DFT results

Compound; Symmetry; Case; Functional; γel [mJ/(mol K²)]
orthorhombic HfMo; Cmme; -; PBEsol+DMFT; 5.172
tetragonal VCuAl; P4/nmm; -; PBEsol+DMFT; 4.881
tetragonal CuNi2In; I-4m2; -; PBEsol+DMFT; 7.552
tetragonal Pd2Te; I4/mmm; (0 0 1) facet, 4.1 Å slab; PBEsol+DMFT; 2.247